Calculated properties

Formula & Symmetry & System & Method & Result \\
\hline
SnGe$_2$SeTe$_2$ & #8 & - & r2SCAN & volume 28 Å³ per atom \\
BaHfSi3O9 & P-6c2 & Si on Hf's site & r2SCAN with HSE06 band edges & zero phonon line (electron capture at charge +1) 5.35 eV; relaxation energy (electron capture at charge +1) 1.41 eV; mean phonon energy (electron capture at charge +1) 83 meV; lower bound on the Huang Rhys factor (electron capture at charge +1) 17.0; classical barrier to nonradiative capture (electron capture at charge +1) 2.75 eV; emission peak if radiative (electron capture at charge +1) 3.94 eV \\
ordered Cs$_{0.5}$Rb$_{0.5}$Se & #189 & - & r2SCAN+rVV10 shifted to the HSE06 gap & calculated onset above band gap 0.54 eV; onset of direct absorption at 10 per μm 4.86 eV; direct absorption at 589 nm 0.10 per μm; efficiency of an ideal solar cell 0.5 μm thick by direct absorption 9.5 % \\
Sn$_3$Ba$_2$O$_8$ & #12 & Ba(3d) photoemission peak, reference: barium, in space group 229 & r2SCAN & binding energy from the valence band top 777.79 eV; binding energy shift -2.71 eV; initial state part of the shift -4.77 eV; screening part of the shift 2.06 eV \\
ZrRuPtIn & F-43m & - & r2SCAN & interband ε2 (0.5 eV) 39; interband ε2 (0.75 eV) 24; interband ε2 (1 eV) 19; interband ε2 (1.25 eV) 15; interband ε2 (1.5 eV) 14; interband ε2 (2 eV) 22 \\
SnHfMnO$_6$ & #102 & at 300 K & r2SCAN+U & lattice thermal conductivity (a) 16 W/(m K); lattice thermal conductivity (b) 16 W/(m K); lattice thermal conductivity (c) 14 W/(m K) \\
boron disulfide & #14 & fluorine-on-sulfur substitution, site 4e at 0.39 0.74 0.78 & r2SCAN+rVV10 with HSE06 band edges & unpaired electrons (charge 0) 1; unpaired electrons (charge -1) 0.00 \\
Ga$_2$Ru$_3$Cr & #164 & double counting: fixed, kelvin: 600 & PBEsol+DMFT at 600 K with a fixed double counting, paramagnetic & paramagnet's gap by DMFT 0.0 eV; lasting local moment by DMFT 2.30 μB; instantaneous local moment by DMFT 2.81 μB \\